DFT results

| crystal | symmetry | theory | remark | result |
|---|---|---|---|---|
| lithium manganese tungsten chloride (LiMnWCl6) | R3, #146 | r2SCAN+U | the magnetic order is undecided | net magnetic moment 2.00 μB per formula unit |
| Y2W2C3 | C2/m | r²SCAN | - | magnetic moment 0.00 μB/formula unit |
| barium vanadium cobalt phosphide (BaVCoP2) | I-4m2, #119 | MN15-L | doubtful | magnetic moment 0.00 μB per formula unit |
| bismuth gallium niobium sulfide (Bi7Ga16NbS32) | I4, #79 | r2SCANh | the magnetic order is undecided | net moment 2.00 μB/formula unit |
| tetragonal trinickel phosphide | - | rev-vdW-DF2 | - | total magnetic moment 0.00 μB/formula unit |
| AgCuCdSiSe4 | I-4, #82 | r2SCAN+rVV10 | - | net magnetisation per formula unit 0.00 Bohr magnetons |
| perovskite potassium trifluoronickelate | Pm-3m, #221 | HSEsol | in its own antiferromagnetic order | total spin moment per formula unit 0.00 μB |
| Au2RuMoO6 | P-1 | r2SCAN+U | - | magnetic moment 0.00 μB per formula unit |